Computed values

## BeMnGeTe$_4$ [I-4]
r2SCAN+rVV10 results
volume of the unit cell (14 atoms): 411.2 Å³

## Ce$_3$In [Pm-3m]
DFT-PBE results
conventional cell volume (Z = 1): 113.4 Å³

## MgSiO3 [R3c]
DFT-PBEsol results
conventional cell volume (hexagonal axes, Z = 6): 252.7 Å³

## FeI3 [C2/m]
r2SCAN+rVV10 results
unit cell volume: 668.6 Å³
number of formula units Z: 4

## SrPbTi$_2$O$_6$ [Pmm2]
DFT-PBE results
unit cell volume (Z = 1): 138.9 Å³

## hcp La [P63/mmc]
revPBE+D3(BJ) results
volume of the unit cell (2 atoms): 73.08 Å³

## Ga$_2$SnGeS$_6$ [Fdd2]
DFT-HSE06 results
cell volume V: 3965 Å³
number of atoms in the cell: 160
volume per atom: 24.78 Å³

## Ni12Ga4B [P4/mmm]
DFT-PBEsol results
conventional cell volume (17 atoms): 183.6 Å³

## Co$_2$GeAs$_3$ [P2$_1$]
DFT-r2SCAN results
unit cell volume: 182.8 Å³
number of formula units Z: 2

## Tl$_2$HfO$_3$ [Cmcm]
DFT-r2SCAN results
unit cell volume: 527.0 Å³
number of formula units Z: 4

## ScAl$_5$N$_6$ [C2/m]
SevenNet-0+D3(BJ) (machine-learned potential) results
unit cell volume (Z = 2): 209.8 Å³
volume per atom: 8.740 Å³

## HfTiN$_2$F$_2$ [P-4m2]
TPSS results
volume of the unit cell: 64.25 Å³
number of formula units Z: 1
volume per atom: 10.71 Å³

## LaRh$_6$Ge$_3$Sb [P-6m2]
DFT-r2SCAN results
unit cell volume (11 atoms): 181.4 Å³

## α-WB [I4$_1$/amd]
DFT-r2SCAN results
cell volume (16 atoms): 165.4 Å³

## SrSn$_2$Te$_3$ [P-3m1]
HSE12 results
unit cell volume (Z = 1): 205.1 Å³

## gamma′-Fe$_3$NiN
MACE-MPA-0 (machine-learned potential) results
volume of the conventional unit cell (5 atoms): 52.64 Å³